Computed values

- TiRbCs₂Br₆ [Pmmn]: r2SCAN+U+rVV10 magnetic moment at the Ti site 0.88 μ_B